First-principles data

Crystal	Symmetry	System	Functional	Remark	Electron effective mass [m_e]
C4S6	No. 14	-	r²SCAN+D4	doubtful	1.34
K3Tm(PO4)2	No. 11	-	r2SCAN meta-GGA	-	0.54
RbGaTe2	Ama2	-	HSE06 hybrid DFT	-	0.71
YScCu2O4	No. 164	biaxially strained by -1.2% in the (0001) plane	DFT (PBEsol)	-	0.91
Na3SmTm2Se6	No. 12	-	r²SCAN+rVV10	-	0.50
GaAl2Sb3	No. 9	-	r²SCAN+rVV10	-	0.27
ordered NaSe0.5S0.5	No. 186	biaxially strained by -0.8% in the (10-10) plane	r2SCAN meta-GGA	-	0.43
Sr2MgBi2	No. 36	-	DFT (PBEsol)	-	0.05
BaPdSeO6	No. 149	-	r2SCAN meta-GGA	-	2.00
BiSb3In4O12	No. 6	-	HSE12	-	0.65
cubic LaGaO3	-	-	rev-vdW-DF2	-	0.65
Ba2ZnO3	No. 71	-	MGGAC	-	0.63
Cs2BeGeO4	No. 70	-	r2SCAN meta-GGA	-	0.43
Ba2TeSe2	I4/mmm	-	DFT-LDA	-	0.41
CsRbHBr3	Cmcm	-	r²SCAN+rVV10	-	0.42
IrTeI	No. 11	-	r²SCAN+rVV10	-	0.42
RbLiTeBr4Cl2	No. 5	lattice fixed to that of CsLiTeBr4Cl2	MGGAC	-	2.12
Ag5S2Cl	No. 12	-	HSE06 hybrid DFT	-	0.29
Sr5V3O12F	No. 176	-	r2SCAN meta-GGA	-	17.00
ordered ZnSe0.5Te0.5	No. 156	-	DFT (PBEsol)	-	0.09
Sr4AgAuO4F2	C2/m	-	DFT (PBEsol)	-	1.06
NaYZn2F8	I422	-	r2SCAN meta-GGA	-	0.59
SrRh2P2	No. 154	-	r2SCAN meta-GGA	-	0.49
KNaAg2Se2	No. 164	-	r²SCAN+rVV10	-	0.10
MgCoCl4	P2/m	-	r²SCAN+U+rVV10	-	42.00
Ba2HfPtO6	No. 225	-	DFT-LDA	doubtful	0.47
AgTcBr5	No. 15	-	r²SCAN+rVV10	-	1.10
K4TeO5	I4	-	r2SCAN meta-GGA	-	0.63
CaLu2O4	Fd-3m	-	r²SCAN-L	-	0.41
CeTiO3Cl	No. 12	-	r²SCAN+U	-	10.00
Mg3ZnSeTe3	No. 6	-	HSE06 hybrid DFT	-	0.18
TiHSeBr	No. 160	-	r²SCAN+rVV10	-	1.40